We ran r2SCAN+rVV10 on the 193Ir Mössbauer resonance in barium iridium gold bromide (Ba₄IrAuBr₂) in P2/m, no. 10 and found that its δIS (Ir, rel. to Ir metal) is 3.02 mm/s.
We ran r²SCAN on intermetallic Nd₃Co₃Ga in Cmcm, no. 63 and found that its ⟨q_Bader⟩(Nd) is 1.16 e, its ⟨q_Bader⟩(Co) is -0.92 e and its ⟨q_Bader⟩(Ga) is -0.70 e.
We ran r²SCAN on Er3Co11B4 in P6/mmm and found that its ⟨q_Bader⟩(Er) is 1.56 e, its ⟨q_Bader⟩(Co) is -0.25 e and its ⟨q_Bader⟩(B) is -0.49 e.
We ran r²SCAN on barium nickel plutonium sulfide (BaNiPuS₃) in Cmcm, no. 63 and found that its net magnetic moment μ is 0.7 μB/atom.